Formula  Space group  Case  Method  Remark  Result
WBa<sub>2</sub>O<sub>3</sub>F<sub>4</sub>  Cc, no. 9  point defect Va<sub>Ba</sub>, 4a site at x = 0, y = 0.12, z = 0, growth conditions giving the lowest defect formation energy  r2SCAN with HSE06 band edges  -  E<sub>f</sub>(q = +3, E<sub>F</sub> = E<sub>VBM</sub>) -0.70 eV; E<sub>f</sub>(q = +1, E<sub>F</sub> = E<sub>VBM</sub>) 3.51 eV; E<sub>f</sub>(q = 0, E<sub>F</sub> = E<sub>VBM</sub>) 5.09 eV; E<sub>f</sub>(q = -1, E<sub>F</sub> = E<sub>VBM</sub>) 6.29 eV; E<sub>f</sub>(q = -2, E<sub>F</sub> = E<sub>VBM</sub>) 8.13 eV
ordered CaHf<sub>0.5</sub>Zr<sub>0.5</sub>O<sub>3</sub>  P2<sub>1</sub>/c, no. 14  point defect Va<sub>Hf</sub>, growth conditions giving the lowest defect formation energy  r2SCAN with HSE06 band edges  -  E<sub>f</sub>(q = +4, E<sub>F</sub> = E<sub>VBM</sub>) 2.42 eV; E<sub>f</sub>(q = +3, E<sub>F</sub> = E<sub>VBM</sub>) 2.75 eV; E<sub>f</sub>(q = +1, E<sub>F</sub> = E<sub>VBM</sub>) 5.74 eV; E<sub>f</sub>(q = 0, E<sub>F</sub> = E<sub>VBM</sub>) 7.23 eV; E<sub>f</sub>(q = -1, E<sub>F</sub> = E<sub>VBM</sub>) 9.48 eV; E<sub>f</sub>(q = -2, E<sub>F</sub> = E<sub>VBM</sub>) 11.24 eV
In<sub>4</sub>Bi<sub>2</sub>S<sub>9</sub>  P-3c1, no. 165  point defect Sn<sub>In</sub>, 4d site at (1/3, 2/3, 0.02), at the chemical potential limit minimizing the defect formation energy  r2SCAN with HSE06 band edges  -  E<sub>f</sub>(q = +1, E<sub>F</sub> = E<sub>VBM</sub>) -0.93 eV; E<sub>f</sub>(q = -1, E<sub>F</sub> = E<sub>VBM</sub>) 1.89 eV
ordered ZnTe<sub>0.5</sub>Se<sub>0.5</sub>  I-42d, no. 122  point defect F<sub>Se</sub>, growth conditions giving the lowest defect formation energy  r2SCAN+rVV10 with HSE06 band edges  -  E<sub>f</sub>(q = +1, E<sub>F</sub> = E<sub>VBM</sub>) 0.34 eV; E<sub>f</sub>(q = 0, E<sub>F</sub> = E<sub>VBM</sub>) 2.13 eV; E<sub>f</sub>(q = -1, E<sub>F</sub> = E<sub>VBM</sub>) 3.13 eV
calcite-type ScBO<sub>3</sub>  R-3c, no. 167  point defect C<sub>O</sub>, growth conditions giving the lowest defect formation energy  r2SCAN with HSE06 band edges  -  E<sub>f</sub>(q = +4, E<sub>F</sub> = E<sub>VBM</sub>) -5.11 eV; E<sub>f</sub>(q = +3, E<sub>F</sub> = E<sub>VBM</sub>) -3.70 eV; E<sub>f</sub>(q = +2, E<sub>F</sub> = E<sub>VBM</sub>) -1.72 eV; E<sub>f</sub>(q = +1, E<sub>F</sub> = E<sub>VBM</sub>) 1.26 eV; E<sub>f</sub>(q = -1, E<sub>F</sub> = E<sub>VBM</sub>) 8.09 eV; E<sub>f</sub>(q = -2, E<sub>F</sub> = E<sub>VBM</sub>) 12.61 eV
m-HfO<sub>2</sub>  -  point defect Mo<sub>i</sub>, growth conditions giving the lowest defect formation energy  r2SCAN with HSE06 band edges  further charges may be stable  E<sub>f</sub>(q = +6, E<sub>F</sub> = E<sub>VBM</sub>) -7.81 eV; E<sub>f</sub>(q = +5, E<sub>F</sub> = E<sub>VBM</sub>) -7.33 eV; E<sub>f</sub>(q = +4, E<sub>F</sub> = E<sub>VBM</sub>) -5.97 eV; E<sub>f</sub>(q = +3, E<sub>F</sub> = E<sub>VBM</sub>) -4.04 eV; E<sub>f</sub>(q = +2, E<sub>F</sub> = E<sub>VBM</sub>) -1.35 eV; E<sub>f</sub>(q = +1, E<sub>F</sub> = E<sub>VBM</sub>) 2.05 eV
ordered In<sub>0.25</sub>Ga<sub>1.75</sub>O<sub>3</sub>  P-1, no. 2  point defect Va<sub>Ga</sub>, 2i, frac. coords. 0.16 0.67 0.05, growth conditions minimizing the defect's E<sub>form</sub>  r2SCAN with HSE06 band edges  -  E<sub>f</sub>(q = +3, E<sub>F</sub> = E<sub>VBM</sub>) 1.99 eV; E<sub>f</sub>(q = +2, E<sub>F</sub> = E<sub>VBM</sub>) 2.87 eV; E<sub>f</sub>(q = +1, E<sub>F</sub> = E<sub>VBM</sub>) 4.16 eV; E<sub>f</sub>(q = 0, E<sub>F</sub> = E<sub>VBM</sub>) 5.66 eV; E<sub>f</sub>(q = -1, E<sub>F</sub> = E<sub>VBM</sub>) 7.93 eV; E<sub>f</sub>(q = -2, E<sub>F</sub> = E<sub>VBM</sub>) 9.44 eV
cubic ZrBaO<sub>3</sub>  Pm-3m, no. 221  point defect H<sub>i</sub>, growth conditions giving the lowest defect formation energy  r2SCAN with HSE06 band edges  -  E<sub>f</sub>(q = +1, E<sub>F</sub> = E<sub>VBM</sub>) -1.43 eV; E<sub>f</sub>(q = -1, E<sub>F</sub> = E<sub>VBM</sub>) 6.37 eV